Computed values

| formula | space group | case | method | remark | result |
|---|---|---|---|---|---|
| Ca3ZnO4 | Pm | - | MACE-MPA-0 (machine-learned potential) | - | lowest optical-branch frequency at the BZ center (negative for an imaginary mode) 71.49 cm^-1 |
| BaLaO₆RuZn | I4̄ | - | r2SCAN meta-GGA | - | E_above_hull 21 meV per atom; energy of cohesion 5.43 eV atom⁻¹; calculated density 7.01 g/cc |
| Pnma SnS(100) on C2/m As₂Te₃(001) | - | - | r2SCAN+rVV10 | - | work per unit area to separate the interface into two free surfaces 0.36 J/m²; minimum interfacial distance 3.30 Å; interfacial dipole -0.21 eV |
| AtO₁₂Y₆ | R3̄ | - | r2SCAN meta-GGA | - | E_above_hull 0.0 meV per atom; calculated density 5.81 g/cc; formation energy with SOC -3.145 eV atom⁻¹ |
| F4̄3m YNiSb(110) on F4̄3m GaAs(110) | - | - | r2SCAN+rVV10 | - | work per unit area to separate the interface into two free surfaces 1.35 J/m²; minimum interfacial distance 2.39 Å; interfacial dipole -0.988 eV |
| K2AgMnBr6 | C2/m | - | HSE06 hybrid DFT | - | calculated Eg (one spin channel) 4.25 eV |
| K₂Ni(H₂P₂O₇)₂·2H₂O | P1̄ | - | r2SCAN+U | - | onset of opposite-spin states below the top of the valence band 0.02 eV; E_CBM(opposite spin) − E_CBM 0.65 eV |
| La2AsO2 | I4/mmm | - | r2SCAN meta-GGA | - | ε″ (interband, 0.5 eV) 0.50; ε″ (interband, 0.75 eV) 0.54; ε″ (interband, 1 eV) 0.47; ε″ (interband, 1.25 eV) 0.32; ε″ (interband, 1.5 eV) 0.10; ε″ (interband, 2 eV) 0.05 |
| EuF₄Fr₂ | I4/mmm | - | r2SCAN meta-GGA | - | density of states at the Fermi level 0.40 per eV per atom |
| Ca₂Ni₃PdSb₄ | P4̄m2 | - | r2SCAN meta-GGA | - | formation energy from the elements -0.59 eV atom⁻¹ |
| calcite-type indium(III) borate | - | Si_B | r2SCAN with HSE06 band edges | - | number of unpaired spins in charge state +1 0.00; number of unpaired spins in charge state 0 1 |
| Sc3IrGe3 | Pnma | - | r2SCAN meta-GGA | - | electron occupation of the 3d subshell per scandium atom 1.9; scandium 3d band centre (filled states only, Fermi level at zero) -2.13 eV; electron occupation of the 5d subshell per iridium atom 8.1; iridium 5d band centre (filled states only, Fermi level at zero) -3.23 eV; electron occupation of the 4s subshell per germanium atom 1.4; germanium 4s band centre (filled states only, Fermi level at zero) -9.44 eV |
| CaCd₂Ga₂N₄ | Cm | - | LMBJ | - | electron effective mass 0.23 m₀ |
| F₅K₂Mo | P4/mmm | - | DFT-LDA | not the ground state; doubtful | mh* (harmonic average over directions) 2.245 m₀ |
| NiSi₆₄ | P4̄3m | electrons as charge carriers | r2SCAN + spin-orbit coupling | The undoped crystal's own electrons and holes change the coefficient by 10 μV/K or more up to 10¹⁸ per cm³ at 600 K and up to 10¹⁹ at 900 K, and the second set's often at heavier doping and lower temperature too. Those values hang on the gap, and on giving electrons and holes the same relaxation time. HSE06 gives these bands a gap of 0.98 eV | thermopower S with 1e+18 carriers/cm³ at room temperature -366 μV K⁻¹; thermopower S with 1e+19 carriers/cm³ at room temperature -195 μV K⁻¹; thermopower S with 1e+20 carriers/cm³ at room temperature -106 μV K⁻¹; thermopower S with 1e+21 carriers/cm³ at room temperature -39 μV K⁻¹ |
| In₀.₅Ga₀.₅P₀.₁₂₅Sb₀.₈₇₅/CdSe₀.₃₁₂₅S₀.₆₈₇₅ heterostructure, pseudomorphic on InAs(110) | - | - | HSE06 + spin-orbit coupling | - | valence band step from CdSe0.3125S0.6875 to In0.5Ga0.5P0.125Sb0.875 1.787 eV; calculated energy gap of CdSe0.3125S0.6875 1.617 eV |
| Cu₂O₄Zn | Fd3̄m | (111) surface, outermost layer Cu, subsurface Zn, from the bulk band edges | HSE06 hybrid DFT | - | valence band maximum below the vacuum level 4.30 eV |
| LiPb2BiO4 | Pmmn | - | r2SCAN+rVV10 | - | E_above_hull 77 meV per atom; energy of cohesion 4.10 eV atom⁻¹; calculated density 7.65 g/cc; formation energy with SOC -1.273 eV atom⁻¹ |
| AgF₄KMg | I4mm | - | r2SCAN meta-GGA | - | basal-plane hole effective mass 3.0 m₀ |
| Ca₂NiO₄ | I4/mmm | spins ferromagnetic | HSE06 hybrid DFT | - | calculated band gap 0.00 eV |
| Pd(001) on top of polar orthorhombic hafnia-type ZrO₂(210) | - | - | r2SCAN+rVV10 | - | interfacial spacing d 1.95 Å |
| O₇P₄Se | P1̄ | (001) surface | r2SCAN+D4 | - | surface energy per unit area 0.15 J/m² |
| YCdZn | P-62m | - | r2SCAN meta-GGA | - | Fermi-level DOS projected onto Y 4d orbitals (per eV per Y atom) 1.15; Fermi-level DOS projected onto Cd 4d orbitals (per eV per Cd atom) 0.011; Fermi-level DOS projected onto Zn 3d orbitals (per eV per Zn atom) 0.009 |
| Ta4Nb3Sn | P4/mmm | - | r2SCAN meta-GGA | - | ε″ (interband, 3 eV) 19; ε″ (interband, 5 eV) 16 |
| CrHf₅Ru₄ | Pmma | - | r2SCAN meta-GGA | - | magnitude of the Cr spin magnetic moment with spin-orbit coupling 2.19 μ_B |
| AsBOV | P4/nmm | - | SCAN | - | magnetization M 0.67 μB/atom |
| Al₃In₂NiY₃ | P6̄2m | - | DFT (PBEsol) | - | formation energy from the elements -0.58 eV atom⁻¹ |
| Ir₃Rh₃Sn₂ | R3̄m | 1 + 1 superlattice | r2SCAN meta-GGA | - | calculated band gap 0.00 eV |
| IrBr2Cl2 | P2/m | - | HSE06 hybrid DFT | - | size of the largest magnetic moment inside any iridium atomic sphere 0.43 μ_B; size of the largest magnetic moment inside any bromine atomic sphere 0.16 μ_B |
| P6₃/mmc BaNiO₃(112̄0) on Pmc2₁ ScAlN₂(010) [wurtzite (10-10)] | - | - | r2SCAN+rVV10 | - | work per unit area to separate the interface into two free surfaces 1.44 J/m²; minimum interfacial distance 1.49 Å; interfacial dipole 1.52 eV |
| C₁₂H₁₆N₄Na | C2/c | - | r2SCAN+rVV10 | - | K0 11 GPa |
| Br₆Na₂NpTl | R3 | - | r2SCAN+rVV10 | - | E_above_hull 60 meV per atom; energy of cohesion 3.49 eV atom⁻¹; calculated density 4.84 g/cc; formation energy with SOC -1.602 eV atom⁻¹ |